Simulation summary

When RhCo3Al4 (P4/mmm) is calculated with DFT-HSE06, the volume of the conventional unit cell (Z = 1) is 92.98 Å³.
When Hf2Sn (I4/mmm) is calculated with DFT-HSE06, the volume of the unit cell (6 atoms) is 130.6 Å³ and the volume per atom is 21.77 Å³.